First-principles data

Calculations on FePd12Cu6 (space group R-3) with r²SCAN yield a Drude plasma frequency of 3.57 eV, a root-mean-square Fermi velocity of 3.39 ×10⁵ m/s, a product of resistivity and mean free path of 17.9 ×10⁻¹⁶ Ω m², a minimum plasma energy ħω_p of 3.09 eV, an ω_p,max of 4.38 eV and a ρ_0λ along the best axis of 12.6 ×10⁻¹⁶ Ω m².

With r²SCAN, we obtain for TaOsSb (space group F-43m) a band gap pressure coefficient of -4.8 meV/GPa, a computed volume deformation potential of the band gap a_V of 0.99 eV and a K of 205 GPa.

Calculations on La4Ru2Sn (space group Cc) with r²SCAN yield a DOS at the Fermi level of 0.32 per eV per atom.

With r2SCAN with HSE06 band edges, we obtain for Cl on O's site in SrVO2(SeO3)F (space group Pbca) (site 8c at 0.13 0.61 0.39, in the growth that favours it most) a formation energy (E_F = E_g/2) of 1.38 eV.

Calculations on Ga8Al (space group P-1) with r²SCAN yield a shortest Ga–Ga distance of 2.69 Å and a shortest Ga–Al bond length of 2.72 Å.

Calculations on Fe7C3 (space group P63mc) with r²SCAN yield an occupation n_3d per Fe atom of 6.7, a DOS-weighted average of E − E_F over occupied Fe 3d states of -2.94 eV, an occupation n_2p per C atom of 3.5 and a DOS-weighted average of E − E_F over occupied C 2p states of -5.80 eV.

With MS0, we obtain for zircon-type ytterbium arsenate (uniaxial [001] strain of +1.5%) (remark: doubtful) a hole eff. mass (directional harmonic avg.) of 2.811 mₑ.

Calculations on holes in MgGe2Se3 (space group Immm) with HSE06 + spin-orbit coupling yield a thermopower at 600 K for a doping level of 1e+18 cm⁻³ of 473 uV/K, a thermopower at 600 K for a doping level of 1e+19 cm⁻³ of 279 uV/K, a thermopower at 600 K for a doping level of 1e+20 cm⁻³ of 121 uV/K and a thermopower at 600 K for a doping level of 1e+21 cm⁻³ of 70 uV/K.

With r²SCAN, we obtain for TiMoN (space group P4/nmm) a color coordinate L* of 81, an a* value of -3, a CIELAB b* (+ yellow, − blue) of 4 and a C* of 5.

With HISS, we obtain for Ti6IrBi (space group Pm-3) (remark: without LO-TO splitting) an ω_max(Γ) of 362 cm-1.

Calculations on LiTl2MnF6 (space group I4/mmm) with r2SCAN+U yield an opposite-spin valence band edge below the VBM of 0.15 eV and a conduction band edge splitting ΔE_c between spin channels of 2.09 eV.

With r2SCAN + spin-orbit coupling, we obtain for BaZnOSe (space group P63mc) a spin splitting ΔE_VB of 0.00 meV, a conduction-band spin splitting of 0.00 meV and a k-linear conduction-band spin-splitting coefficient of 0.16 eV Å.